formula; symmetry; functional; remark; result
Ba3Au2; R-3; DFT (PBEsol); -; magnetization M 0.00 μB/atom
amorphous Si68H32 (mass density 1.842 g cm⁻³); -; r2SCAN+rVV10; "a learned potential made the glass; the alloy has partly unmixed"; "glass-limit thermal conductivity at 300 K from Cahill's formula 0.95 W/(m K); Cahill–Pohl κ_min(T → ∞) 1.1 W/(m K); vL 6.04 km/s; transverse sound speed cT 3.55 km/s"
Sc5ZrZn3; P63/mcm; DFT (r2SCAN); -; "electron occupation of the 3d subshell per scandium atom 2.0; barycentre of the filled part of the Sc 3d band referenced to the Fermi energy -1.11 eV; electron occupation of the 4d subshell per zirconium atom 3.4; barycentre of the filled part of the Zr 4d band referenced to the Fermi energy -1.21 eV; electron occupation of the 3d subshell per zinc atom 9.9; barycentre of the filled part of the Zn 3d band referenced to the Fermi energy -6.91 eV"
Cu7As; Pmmn; r2SCAN+rVV10; -; "ε1 at 633 nm -13; imaginary dielectric function ε2(633 nm) 11"